First-principles data

DFT-r2SCAN predicts that Sc1 Se2 Tl1 (I4/mcm, tetragonal) has a volume of the conventional unit cell of 462.9 Å³, a number of atoms in the cell of 16 and a volume per atom of 28.93 Å³. DFT-r2SCAN predicts that As3 Mn1 (Pnma, orthorhombic) has a volume of the conventional unit cell of 329.6 Å³, a number of atoms in the cell of 16 and a volume per atom of 20.60 Å³.